Crystal  Method  Remark  Result
amorphous 77SiO$_2$–23TiO$_2$ (mol%)  r2SCAN with HSE06's shift  a learned potential made the glass  theoretical optical band gap (Tauc) 5.004 eV; refractive index at 633 nm 1.610
amorphous 64SiO$_2$–36ZnO (mol%)  r2SCAN with HSE06's shift  a learned potential made the glass  theoretical optical band gap (Tauc) 4.60 eV; refractive index at 633 nm 1.597
amorphous Si₀.₄₅Al₀.₃₇B₀.₁₈O₁.₂₃N₀.₃₃  r2SCAN with HSE06's shift  a learned potential made the glass  theoretical optical band gap (Tauc) 5.57 eV; refractive index at 633 nm 1.647
amorphous 75SiO$_2$–18.8P$_2$O$_5$–6.3Al$_2$O$_3$ (mol%)  r2SCAN with HSE06's shift  a learned potential made the glass  theoretical optical band gap (Tauc) 7.70 eV; refractive index at 633 nm 1.477
amorphous Nb88Ti12 oxide  r2SCAN with HSE06's shift  a learned potential made the glass  theoretical optical band gap (Tauc) 4.107 eV
a-Si$_{0.87}$Al$_{0.13}$O$_{0.337}$N$_{1.066}$  r2SCAN with HSE06's shift  a learned potential made the glass  theoretical optical band gap (Tauc) 4.705 eV; refractive index at 633 nm 1.934